DFT results

Formula & Space group & Functional & Result \\
\hline
Cs2NiAs2 & Cmcm & r²SCAN & volume of the conventional unit cell (20 atoms) 647.8 Å³ \\
orthorhombic Gd₂AuCd₁₁ & Pmc2₁, orthorhombic & PBE+U & volume of the conventional unit cell (28 atoms) 655.2 Å³; volume per atom 23.40 Å³ \\
2H-CuGaO2 & P63/mmc & rev-vdW-DF2 & volume of the conventional unit cell (Z = 2) 91.01 Å³ \\
cubic CaSrGe & F4̄3m, cubic & GGA-PBEsol & volume of the conventional unit cell 396.9 Å³; number of formula units Z 4 \\
trigonal ScIn₃S₆ & P3̄1c, trigonal & r²SCAN & volume of the conventional unit cell 645.6 Å³; number of atoms in the cell 20 \\
TiPdRhGa & I-4m2 & HSE & volume of the conventional unit cell 114.4 Å³; number of atoms in the cell 8 \\
sigma-Ni₂P₂O₇ & - & r2SCAN+U & volume of the conventional unit cell (Z = 2) 228.8 Å³; volume per atom 10.40 Å³ \\
hexagonal MnNi₅ & P6̄2m, hexagonal & r²SCAN & volume of the conventional unit cell 65.96 Å³; number of atoms in the cell 6; volume per atom 10.99 Å³ \\